At the HSE06 with r²SCAN's spin-orbit shift level, BiTeBr/antimonene bilayer (remark: unreliable, as it has next to no gap) shows a calculated Eg(antimonene) of 1.47 eV and a calculated Eg(BiTeBr) of 1.41 eV.
At the HSE06 with r²SCAN's spin-orbit shift level, PtO2/Sb2Te3 bilayer shows a calculated Eg(Sb2Te3) of 0.718 eV and a calculated Eg(PtO2) of 3.43 eV.
According to HSE06 with r²SCAN's spin-orbit shift, ZrSeS/WTe2 bilayer (remark: unreliable, as it has next to no gap) has a calculated Eg(WTe2) of 1.139 eV and a calculated Eg(ZrSeS) of 1.376 eV.
According to HSE06 with r²SCAN's spin-orbit shift, WSSe on MoS2 has a calculated Eg(MoS2) of 2.07 eV and a calculated Eg(WSSe) of 1.90 eV.
According to HSE06 with r²SCAN's spin-orbit shift, MoxW1−xS2 (x = 0.25)/WTeS bilayer has a calculated Eg(WTeS) of 1.649 eV and a calculated Eg(Mo0.25W0.75S2) of 2.048 eV.
According to HSE06 with r²SCAN's spin-orbit shift, SnS on SnSe2 (remark: unreliable, as it has next to no gap) has a calculated Eg(SnSe2) of 1.45 eV and a calculated Eg(SnS) of 2.13 eV.
According to HSE06 with r²SCAN's spin-orbit shift, CH/HfNBr bilayer (remark: unreliable, as it has next to no gap) has a calculated Eg(HfNBr) of 2.97 eV and a calculated Eg(CH) of 4.32 eV.
According to HSE06 with r²SCAN's spin-orbit shift, MoSSe/MoTeS bilayer has a calculated Eg(MoTeS) of 1.49 eV and a calculated Eg(MoSSe) of 1.94 eV.
According to HSE06 with r²SCAN's spin-orbit shift, PtSSe/MoSe2 bilayer has a calculated Eg(MoSe2) of 1.795 eV and a calculated Eg(PtSSe) of 2.111 eV.
At the HSE06 with r²SCAN's spin-orbit shift level, ZrS3/ZrNCl bilayer shows a calculated Eg(ZrNCl) of 2.881 eV and a calculated Eg(ZrS3) of 2.013 eV.
According to HSE06 with r²SCAN's spin-orbit shift, CH/MoxW1−xSe2 (x = 0.25) bilayer has a calculated Eg(Mo0.25W0.75Se2) of 1.74 eV and a calculated Eg(CH) of 4.32 eV.
At the HSE06 with r²SCAN's spin-orbit shift level, MgAl2Se4/MoxW1−xTe2 (x = 0.75) bilayer shows a calculated Eg(Mo0.75W0.25Te2) of 1.33 eV and a calculated Eg(MgAl2Se4) of 2.10 eV.
At the HSE06 with r²SCAN's spin-orbit shift level, MoxW1−xSe2 (x = 0.75)/HfNCl bilayer shows a calculated Eg(HfNCl) of 3.373 eV and a calculated Eg(Mo0.75W0.25Se2) of 1.776 eV.
At the HSE06 with r²SCAN's spin-orbit shift level, MoTe2 on MgAl2S4 shows a calculated Eg(MgAl2S4) of 3.02 eV and a calculated Eg(MoTe2) of 1.37 eV.